We ran r²SCAN+rVV10 on P-6m2 WN(10-12) on Pnma ZrPtGe(100) and found that its minimum interfacial distance is 2.36 Å. We ran DFT (r2SCAN) on Sr2Au3Ga4Sn [P-4m2] and found that its mean Sr Bader volume is 19.2 Å^3, its mean Au Bader volume is 27.9 Å^3, its mean Ga Bader volume is 18.1 Å^3 and its mean Sn Bader volume is 25.5 Å^3. We ran DFT (r2SCAN) on ScZn12 [I4/mmm] and found that its occupation n_3d per Sc atom is 2.4, its E_F-referenced center of mass of the occupied Sc 3d partial DOS is -1.60 eV, its occupation n_3d per Zn atom is 10 and its E_F-referenced center of mass of the occupied Zn 3d partial DOS is -7.92 eV. We ran DFT (r2SCAN) on NiPd [R-3m] and found that its N(E) within ~0.2 eV of E_F is 1.102 states/eV per atom, its mean magnitude of the group velocity on the Fermi surface is 3.291 10⁵ m/s, its DOS spin polarization near E_F is -71.21 % and its maximum site-projected spin moment is 0.934 μB. When LaPtIn4 [Cmcm] is calculated with DFT (r2SCAN), the volumetric mass density is 9.10 g cm⁻³, the E_compound − E_competing phases is -17 meV per atom, the energy of cohesion is 3.90 eV per atom and the total density of states (TDOS) at E_F is 0.31 per eV per atom. When BaGe2F6 [C2/c] is calculated with DFT (r2SCAN), the V_zz at the Ba nucleus is 3.77 ×10²¹ V/m², the Ba quadrupolar asymmetry parameter η_Q is 0.73, the Ba quadrupolar coupling constant C_Q (absolute value) is 21.5 MHz, the Ba NQR frequency ν_NQR (highest line) is 11.7 MHz, the V_zz at the Ge nucleus is -19.2 ×10²¹ V/m² and the Ge quadrupolar asymmetry parameter η_Q is 0.12. When I4/mmm Mn2Au(001) on R-3m NaScO2(10-14) is calculated with r²SCAN+rVV10 with HSE06 band edges (remark: this method failed a lab check: a barrier's change between two metals on one substrate), the Φ_Bn is 1.01 eV and the Φ_Bp is 4.77 eV. When C12H14CuN4O4 [Fdd2] is calculated with r²SCAN+rVV10 shifted to the HSE06 gap, the RI (long-wavelength limit) is 1.65, the high-frequency dielectric constant is 2.71, the refractive index at 589 nm is 1.67, the optical anisotropy Δn in the long-wavelength limit is 0.056, the refractive-index anisotropy at 589 nm is 0.065 and the V_d is 43. We ran r²SCAN+rVV10 on Fd-3m Co3O4(110) on R-3m LiCoO2(10-14), fit 2 and found that its W_sep is 1.55 J m⁻², its minimum interfacial distance is 1.85 Å and its interface dipole is 0.832 eV. When Sc2Zr3Al3 [Pm] is calculated with DFT (r2SCAN), the highest spin moment in any atom-centred sphere is 0.63 μB. When Y4Zn3Ga [R-3m] is calculated with SevenNet-0 (machine-learned potential), the ΔE_f is -0.45 eV per atom. When NaLi2CoF6 [R3] is calculated with DFT (PBEsol), the lattice constant a is 5.151 Å and the unit cell dimension c is 14.11 Å. We ran hybrid DFT (HSE06) on (NH4)3NaLiAl7TiF30 [P1] and found that its calculated band gap is 5.39 eV. When MnCmTeO6 [C2/c] is calculated with r²SCAN+U, the effective electron mass at 18° to the [101] direction is 1.9 m₀, the m_e*[010] is 2.7 m₀ and the effective electron mass at 16° to the [10−1] direction is 14 m₀. We ran DFT (r2SCAN) on K2NaFeH6 [C2/c] and found that its mean K Bader volume is 19.6 Å^3, its mean Na Bader volume is 10.0 Å^3, its mean Fe Bader volume is 11.6 Å^3 and its mean H Bader volume is 10.5 Å^3. When BaAg4Si2 [Cmmm] is calculated with DFT (r2SCAN), the bulk modulus K is 75 GPa.